{"formula": "As2Se3", "sg": "P-1", "case": "at T = 300 K", "xc": "r²SCAN+rVV10", "50% thermal conductivity accumulation frequency [1/cm]": 25, "90% thermal conductivity accumulation frequency [1/cm]": 94}
{"formula": "Ge2MgSr3", "sg": "Ibam", "case": "at T = 600 K", "xc": "DFT (r2SCAN)", "50% thermal conductivity accumulation frequency [1/cm]": 35, "90% thermal conductivity accumulation frequency [1/cm]": 118}
{"formula": "AgLa3S7Sn", "sg": "P6_3", "case": "at T = 600 K", "xc": "DFT (r2SCAN)", "50% thermal conductivity accumulation frequency [1/cm]": 37, "90% thermal conductivity accumulation frequency [1/cm]": 73}
{"formula": "CuO8W2Yb", "sg": "P2/c", "case": "at T = 300 K", "xc": "DFT (r2SCAN)", "50% thermal conductivity accumulation frequency [1/cm]": 50, "90% thermal conductivity accumulation frequency [1/cm]": 263}
{"formula": "ThRu4P12", "sg": "Im-3", "case": "at 300 K", "xc": "DFT (r2SCAN)", "50% thermal conductivity accumulation frequency [1/cm]": 119, "90% thermal conductivity accumulation frequency [1/cm]": 230}
{"formula": "Ag2MgP2S6", "sg": "C2/c", "case": "at T = 300 K", "xc": "r²SCAN+rVV10", "50% thermal conductivity accumulation frequency [1/cm]": 35, "90% thermal conductivity accumulation frequency [1/cm]": 138}
{"formula": "B4O12Sc3Tl", "sg": "R32", "case": "at T = 300 K", "xc": "DFT (r2SCAN)", "50% thermal conductivity accumulation frequency [1/cm]": 91, "90% thermal conductivity accumulation frequency [1/cm]": 285}
{"formula": "Ca2Cl2NiO10Te4", "sg": "P-1", "case": "at T = 300 K", "xc": "r²SCAN+U", "50% thermal conductivity accumulation frequency [1/cm]": 47, "90% thermal conductivity accumulation frequency [1/cm]": 282}
{"formula": "YNb3S6", "sg": "P63/mcm", "case": "at 300 K", "xc": "DFT (r2SCAN)", "50% thermal conductivity accumulation frequency [1/cm]": 75, "90% thermal conductivity accumulation frequency [1/cm]": 157}
{"formula": "rhombohedral FHoO", "case": "at T = 300 K", "xc": "DFT (r2SCAN)", "50% thermal conductivity accumulation frequency [1/cm]": 69, "90% thermal conductivity accumulation frequency [1/cm]": 189}
{"formula": "O6Ta2Ti", "sg": "P4_2/mnm", "case": "at T = 600 K", "xc": "r²SCAN+U", "50% thermal conductivity accumulation frequency [1/cm]": 76, "90% thermal conductivity accumulation frequency [1/cm]": 249}
{"formula": "rock-salt MnTe", "case": "at T = 300 K", "xc": "r²SCAN+rVV10", "50% thermal conductivity accumulation frequency [1/cm]": 49, "90% thermal conductivity accumulation frequency [1/cm]": 98}
{"formula": "B2MgO6Zr", "sg": "R-3", "case": "at T = 600 K", "xc": "DFT (r2SCAN)", "50% thermal conductivity accumulation frequency [1/cm]": 101, "90% thermal conductivity accumulation frequency [1/cm]": 296}
{"formula": "Al3CrO6", "sg": "Pc", "case": "at 300 K", "xc": "r²SCAN+U", "50% thermal conductivity accumulation frequency [1/cm]": 123, "90% thermal conductivity accumulation frequency [1/cm]": 259}
{"formula": "GaLiMoRu", "sg": "F-43m", "case": "at T = 600 K", "xc": "DFT (r2SCAN)", "50% thermal conductivity accumulation frequency [1/cm]": 105, "90% thermal conductivity accumulation frequency [1/cm]": 189}
{"formula": "B6P", "sg": "R-3m", "case": "at T = 300 K", "xc": "DFT (r2SCAN)", "50% thermal conductivity accumulation frequency [1/cm]": 169, "90% thermal conductivity accumulation frequency [1/cm]": 338}
{"formula": "Y4Ga2O9", "sg": "P21/c", "case": "at 600 K", "xc": "DFT (r2SCAN)", "50% thermal conductivity accumulation frequency [1/cm]": 42, "90% thermal conductivity accumulation frequency [1/cm]": 142}
{"formula": "15R-SZn", "sg": "R3m", "case": "at T = 600 K", "xc": "DFT (r2SCAN)", "50% thermal conductivity accumulation frequency [1/cm]": 50, "90% thermal conductivity accumulation frequency [1/cm]": 105}
{"formula": "Ca2MnO6Sb", "sg": "P-1", "case": "at T = 300 K", "xc": "r²SCAN+U", "50% thermal conductivity accumulation frequency [1/cm]": 78, "90% thermal conductivity accumulation frequency [1/cm]": 228}
{"formula": "F2HMn2O3P", "sg": "Pnma", "case": "at T = 600 K", "xc": "r²SCAN+U", "50% thermal conductivity accumulation frequency [1/cm]": 57, "90% thermal conductivity accumulation frequency [1/cm]": 189}
{"formula": "H2KO3PS", "sg": "Cm", "case": "at T = 300 K", "xc": "DFT (r2SCAN)", "50% thermal conductivity accumulation frequency [1/cm]": 62, "90% thermal conductivity accumulation frequency [1/cm]": 327}
{"formula": "Al2S2Se2Sr", "sg": "Cccm", "case": "at T = 300 K", "xc": "r²SCAN+rVV10", "50% thermal conductivity accumulation frequency [1/cm]": 45, "90% thermal conductivity accumulation frequency [1/cm]": 158}
{"formula": "Ag3TaTe4", "sg": "P-43m", "case": "at 300 K", "xc": "r²SCAN+rVV10", "50% thermal conductivity accumulation frequency [1/cm]": 18, "90% thermal conductivity accumulation frequency [1/cm]": 36}
{"formula": "Br3Cd2F", "sg": "C2/m", "case": "at T = 300 K", "xc": "r²SCAN+rVV10", "50% thermal conductivity accumulation frequency [1/cm]": 33, "90% thermal conductivity accumulation frequency [1/cm]": 77}